Ir5Zn2B2As (P4/mbm) by a learned potential, quasi-harmonic to first order, at constant pressure, on a structure that the potential relaxed and DFT didn't -> constant-pressure heat capacity at 300 K from a machine-learning potential 226 J/(mol K)
NaPd₇H₂ (#225) by PET-OMAD, quasi-harmonic to first order, at constant pressure, on a structure that the potential relaxed and DFT didn't -> constant-pressure heat capacity at 300 K from a machine-learning potential 232 J/(mol K)
Fe₃TiO₆ (#1) by PET-OMat, quasi-harmonic to first order, at constant pressure, on a structure that the potential relaxed and DFT didn't -> constant-pressure heat capacity at 300 K from a machine-learning potential 204 J/(mol K)
LuMgCo2B8 (Amm2) by PET-OMat, quasi-harmonic to first order, at constant pressure, on a structure that the potential relaxed and DFT didn't -> constant-pressure heat capacity at 300 K from a machine-learning potential 199 J/(mol K)
LaCrTeO₆ (#163) by a learned potential, quasi-harmonic to first order, at constant pressure, on a structure that the potential relaxed and DFT didn't -> constant-pressure heat capacity at 300 K from a machine-learning potential 164.7 J/(mol K)
Ho₂CrO₆ (#15) by a learned potential, quasi-harmonic to first order, at constant pressure, on a structure that the potential relaxed and DFT didn't -> constant-pressure heat capacity at 300 K from a machine-learning potential 175.5 J/(mol K)
PrPd₂Hg₄Tl₃ (#119) by a learned potential, quasi-harmonic to first order, at constant pressure, on a structure that the potential relaxed and DFT didn't -> constant-pressure heat capacity at 300 K from a machine-learning potential 256 J/(mol K)
Tl₂Sr₂O₃ (#199) by a learned potential, quasi-harmonic to first order, at constant pressure, on a structure that the potential relaxed and DFT didn't -> constant-pressure heat capacity at 300 K from a machine-learning potential 165.9 J/(mol K)
Ca₂MgNi₃N₃ (#15) by a learned potential, quasi-harmonic to first order, at constant pressure, on a structure that the potential relaxed and DFT didn't -> constant-pressure heat capacity at 300 K from a machine-learning potential 184.5 J/(mol K)
KCuIn₂S₄ (#119) by PET-MAD, quasi-harmonic to first order, at constant pressure, on a structure that the potential relaxed and DFT didn't -> constant-pressure heat capacity at 300 K from a machine-learning potential 188.0 J/(mol K)
Li₂CrO₃ (#70) by a learned potential, quasi-harmonic to first order, at constant pressure, on a structure that the potential relaxed and DFT didn't -> constant-pressure heat capacity at 300 K from a machine-learning potential 112.2 J/(mol K)
NaPdSn (#62) by a learned potential, quasi-harmonic to first order, at constant pressure, on a structure that the potential relaxed and DFT didn't -> constant-pressure heat capacity at 300 K from a machine-learning potential 73.5 J/(mol K)
W₂ReSi₂ (#127) by PET-OMAD, quasi-harmonic to first order, at constant pressure (on a structure that the potential relaxed and DFT didn't) -> constant-pressure heat capacity at 300 K from a machine-learning potential 110.0 J/(mol K)
YPdSi (#62) by a learned potential, quasi-harmonic to first order, at constant pressure, on a structure that the potential relaxed and DFT didn't -> constant-pressure heat capacity at 300 K from a machine-learning potential 71.1 J/(mol K)
BaEuS₆ (#81) by PET-OMat, quasi-harmonic to first order, at constant pressure (on a structure that the potential relaxed and DFT didn't) -> constant-pressure heat capacity at 300 K from a machine-learning potential 194.4 J/(mol K)
Ni₃MnO₄ (#166) by a learned potential, quasi-harmonic to first order, at constant pressure, on a structure that the potential relaxed and DFT didn't -> constant-pressure heat capacity at 300 K from a machine-learning potential 166.4 J/(mol K)
Li2Ti2CO2 (R-3m) by PET-OMAD, quasi-harmonic to first order, at constant pressure (on a structure that the potential relaxed and DFT didn't) -> constant-pressure heat capacity at 300 K from a machine-learning potential 126.0 J/(mol K)
Zr5BP3 (P63/mcm) by a learned potential, quasi-harmonic to first order, at constant pressure, on a structure that the potential relaxed and DFT didn't -> constant-pressure heat capacity at 300 K from a machine-learning potential 198.0 J/(mol K)
ErMgGa3 (Cmcm) by a learned potential, quasi-harmonic to first order, at constant pressure, on a structure that the potential relaxed and DFT didn't -> constant-pressure heat capacity at 300 K from a machine-learning potential 121.5 J/(mol K)
Li4MnZr2Br12 (C2/m) by a learned potential, quasi-harmonic to first order, at constant pressure, on a structure that the potential relaxed and DFT didn't -> constant-pressure heat capacity at 300 K from a machine-learning potential 466 J/(mol K)
Nd₂Si₂O₇ (#12) by PET-OMat, quasi-harmonic to first order, at constant pressure (on a structure that the potential relaxed and DFT didn't) -> constant-pressure heat capacity at 300 K from a machine-learning potential 197 J/(mol K)
Hf3W2Ga3H (P63/mcm) by a learned potential, quasi-harmonic to first order, at constant pressure, on a structure that the potential relaxed and DFT didn't -> constant-pressure heat capacity at 300 K from a machine-learning potential 208.8 J/(mol K)
Pr2MgAu5Zn2 (R-3m) by a learned potential, quasi-harmonic to first order, at constant pressure, on a structure that the potential relaxed and DFT didn't -> constant-pressure heat capacity at 300 K from a machine-learning potential 250 J/(mol K)
Ta₅Sb₄ (#87) by PET-OMAD, quasi-harmonic to first order, at constant pressure (on a structure that the potential relaxed and DFT didn't) -> constant-pressure heat capacity at 300 K from a machine-learning potential 217.8 J/(mol K)